Q: What does r2SCAN+SOC give for intermetallic Sc<sub>2</sub>AuAl<sub>3</sub> (space group Pmm2) (remark: doubtful: it includes the strain energy of another functional's geometry)?
A: The formation energy per atom is -0.66 eV/atom.

Q: What does r²SCAN give for PmGaTeO6 (space group P-31c)?
A: The CBM effective mass is 0.50 m_0.

Q: What does r2SCAN with spin–orbit coupling give for Ba<sub>2</sub>ZnSbP (space group P2<sub>1</sub>/m) (remark: The undoped crystal's own electrons and holes change the coefficient by 10 μV/K or more up to 10¹⁸ per cm³ at 600 K and up to 10¹⁹ at 900 K, and the second set's often at heavier doping and lower temperature too. Those values hang on the gap, and on giving electrons and holes the same relaxation time. r2SCAN usually makes a gap too narrow. HSE06 gives these bands a gap of 0.92 eV)?
A: The intrinsic electrical conductivity in the most conductive direction divided by the relaxation time at 600 K is 0.040 ×10¹⁸ per Ω m s, the intrinsic electrical conductivity in the most conductive direction divided by the relaxation time at 900 K is 0.55 ×10¹⁸ per Ω m s, the relaxation-time-normalized conductivity at 600 K (undoped, second-highest principal value) is 0.011 ×10¹⁸ per Ω m s, the relaxation-time-normalized conductivity at 900 K (undoped, second-highest principal value) is 0.15 ×10¹⁸ per Ω m s, the undoped σ/τ along the least conducting axis at 600 K is 0.0068 ×10¹⁸ per Ω m s and the undoped σ/τ along the least conducting axis at 900 K is 0.082 ×10¹⁸ per Ω m s.

Task: estimate the HSE06 result for sodium manganese telluride (Na<sub>3</sub>Mn<sub>4</sub>Te<sub>6</sub>) (space group C2/m).
Answer: calculated bandgap 0.00 eV

Task: estimate the r²SCAN result for barium iron nitride (BaFe<sub>2</sub>N<sub>2</sub>) (space group Ibam) (no spin).
Answer: calculated bandgap 0.00 eV

Task: estimate the r²SCAN result for intermetallic Zr<sub>3</sub>Rh<sub>5</sub> (space group Cmcm).
Answer: ε′(633 nm) 4.4 and imaginary relative permittivity (2nk) at 633 nm 25

Q: What does r²SCAN give for scandium indium nitride (Sc<sub>3</sub>In<sub>2</sub>N<sub>2</sub>) (space group P-3m1)?
A: The atomic volume is 16.2 A^3/atom.

Q: What does r2SCAN+U give for sodium indium vanadium fluoride (Na<sub>2</sub>InVF<sub>6</sub>) (space group P1)?
A: The saturation magnetic polarisation J<sub>s</sub> is 0.15 T.

Q: What does r2SCAN+rVV10 give for C<sub>8</sub>H<sub>14</sub>CaN<sub>4</sub>O<sub>8</sub>S<sub>2</sub> (space group P-1)?
A: The energy above the convex hull is 95 meV per atom, the crystal binding energy relative to isolated atoms is 4.68 eV/atom and the volumetric mass density is 1.86 g cm⁻³.

Task: estimate the HSE06 with spin–orbit coupling result for electrons in calcite-type AlBO<sub>3</sub>.
Answer: S at carrier concentration 1e+18 cm⁻³ and T = 600 K -632 μV K⁻¹, S at carrier concentration 1e+19 cm⁻³ and T = 600 K -434 μV K⁻¹, S at carrier concentration 1e+20 cm⁻³ and T = 600 K -241 μV K⁻¹ and S at carrier concentration 1e+21 cm⁻³ and T = 600 K -83 μV K⁻¹

Q: What does HSE06 with spin–orbit coupling give for electrons in ZnBeGe<sub>2</sub>N<sub>4</sub> (space group I-4)?
A: The peak τ-scaled power factor σS²/τ at room temperature is 2.1 ×10¹⁰ W/(m K² s), the peak τ-scaled power factor σS²/τ at 600 K is 5.9 ×10¹⁰ W/(m K² s) and the peak τ-scaled power factor σS²/τ at 900 K is 11 ×10¹⁰ W/(m K² s).

Task: estimate the rev-vdW-DF2 result for NbPt<sub>2</sub>Se<sub>4</sub>Te<sub>2</sub> (space group Cm) (+1% uniaxial strain along [010]).
Answer: atomic volume 23.3 A^3/atom